r2SCAN predicts that the 193Ir Mössbauer effect in Fe₅CoIr₆ (space group C2/m, No. 12) has a mean isomer shift against Ir metal of 0.48 mm/s.
r2SCAN+rVV10 gives C8H10N4O5 (space group P-1) a mean Bader charge (C) of 0.57 e, a mean Bader charge (H) of 0.28 e, a mean Bader charge (O) of -0.85 e and a mean Bader charge (N) of -0.78 e.
r2SCAN + SOC predicts that holes in Ba2Ca(PO4)2 (space group C2/m) (remark: The holes are so heavy that they may hop rather than move in bands, which the calculation assumes) has a Seebeck coefficient at 900 K (doping 1e+18 per cm³) of 843 μV/K, a Seebeck coefficient at 900 K (doping 1e+19 per cm³) of 645 μV/K, a Seebeck coefficient at 900 K (doping 1e+20 per cm³) of 446 μV/K and a Seebeck coefficient at 900 K (doping 1e+21 per cm³) of 249 μV/K.
r2SCAN+rVV10 predicts that brannerite-type MgV₂O₆ has an electron effective mass of 2.80 m_e.
r2SCAN + SOC gives p-type transport in BaSnGeO₅ (space group C2/c, No. 15) a highest power factor over relaxation time (300 K) of 13 ×10¹⁰ W/(m K² s), a highest power factor over relaxation time (600 K) of 19 ×10¹⁰ W/(m K² s) and a highest power factor over relaxation time (900 K) of 20 ×10¹⁰ W/(m K² s).
r2SCAN with independent particles and HSE06's gap, at long wavelengths gives ZnGa4Se5 (space group P3m1) a long-wave birefringence by independent particles of 0.225 and a long-wave refractive index by independent particles of 2.82.
r2SCAN with HSE06 band edges predicts that substitutional nitrogen on the oxygen site in BaAl(BO₃)F₂ (space group P-62c, No. 190) has a transition level above valence band (+3/+2) of 0.83 eV, a transition level below conduction band (+3/+2) of 7.47 eV, a transition level above valence band (0/-1) of 3.48 eV and a transition level below conduction band (0/-1) of 4.82 eV.
HSE06 + SOC predicts that electrons as charge carriers in ScInO₃ (space group R-3, No. 148) has a Seebeck coefficient at 900 K (doping 1e+18 per cm³) of -534 μV/K, a Seebeck coefficient at 900 K (doping 1e+19 per cm³) of -338 μV/K and a Seebeck coefficient at 900 K (doping 1e+20 per cm³) of -156 μV/K.